## mercury chromium selenide HgCr5Se8 [C2/m, #12]
r2SCAN meta-GGA results
unit cell volume (Z = 2): 602.0 Å³